DFT results

## Au1 Cs2 Ga7 in R-3m, rhombohedral
r2SCAN+rVV10 results
cell volume (hexagonal axes): 1747 Å³
number of formula units Z: 6

## Cr1 O12 P3 V2 in C2/c, monoclinic
r2SCAN+U results
cell volume (72 atoms): 846.0 Å³

## normal spinel MgGa2O4
LDA results
cell volume (Z = 8): 568.8 Å³

## Nb1 V1 in Cmmm, orthorhombic
SevenNet-l3i5 (machine-learned potential) results
remark: doubtful: it relaxed to a cell whose proportions differ from the given one's by over 8%
cell volume (Z = 2): 64.27 Å³
volume per atom: 16.07 Å³

## Mo1 W1 in Cmmm, orthorhombic
PET-OMat-S (machine-learned potential) results
cell volume: 63.94 Å³
number of formula units Z: 2
volume per atom: 15.98 Å³

## Lu2TeO6 in P-31c
PBE results
cell volume (Z = 2): 242.5 Å³

## rock salt InP
r2SCAN results
cell volume (Z = 4): 166.0 Å³

## Au1 Pt1 in P4/nmm, tetragonal
r2SCAN results
cell volume (Z = 2): 65.41 Å³
volume per atom: 16.35 Å³

## O3 Sc2 in Amm2, orthorhombic
r2SCAN results
cell volume (10 atoms): 137.5 Å³

## C4 Nb1 V3 in Pm-3m, cubic
PET-OMat-S (machine-learned potential) results
cell volume: 77.72 Å³
number of formula units Z: 1
volume per atom: 9.715 Å³

## Pd1 Sr1 in Cmcm, orthorhombic
HSE06 results
cell volume (Z = 4): 221.1 Å³

## Ca1 Ga2 O4 in P21, monoclinic
PBEsol results
cell volume: 375.7 Å³
number of atoms in the cell: 28
volume per atom: 13.42 Å³

## IrSnTe4 in P2/m
r2SCAN+rVV10 results
cell volume: 163.7 Å³
number of atoms in the cell: 6

## Ir1 Pt3 Sn4 in P2/m, monoclinic
r2SCAN results
cell volume (8 atoms): 160.6 Å³
volume per atom: 20.07 Å³

## Cu4 Y1 in I4/mmm, tetragonal
PBEsol results
cell volume: 149.2 Å³
number of formula units Z: 2

## LuMnFeO4 in R3m
r2SCAN+U+rVV10 results
cell volume (hexagonal axes, Z = 3): 261.4 Å³

## C2 Mo1 W1 in P-6m2, hexagonal
r2SCAN results
cell volume (4 atoms): 41.51 Å³
volume per atom: 10.38 Å³

## O4 Ti1 Zr1 in I41/amd, tetragonal
r2SCAN results
cell volume: 295.4 Å³
number of atoms in the cell: 24

## Al1 S6 Tb3 in Cmc21, orthorhombic
r2SCAN+rVV10 results
cell volume: 907.2 Å³
number of formula units Z: 4
volume per atom: 22.68 Å³

## Al1 Ga1 Nb2 O8 in Cm, monoclinic
PBEsol results
cell volume: 290.5 Å³
number of formula units Z: 2
volume per atom: 12.11 Å³

## As1 Ga1 In1 P1 in R3m, rhombohedral
SevenNet-l3i5 (machine-learned potential) results
cell volume (hexagonal axes, 12 atoms): 301.5 Å³
volume per atom: 25.13 Å³

## As2 K3 Na2 Rb1 in P3m1, trigonal
PET-OMat-S (machine-learned potential) results
cell volume (8 atoms): 277.4 Å³

## Mn2 Ni1 S4 in Imma, orthorhombic
r2SCAN results
cell volume: 493.4 Å³
number of atoms in the cell: 28
volume per atom: 17.62 Å³

## PdPt4Ga3 in Cmmm
PBE results
cell volume: 243.0 Å³
number of atoms in the cell: 16
volume per atom: 15.19 Å³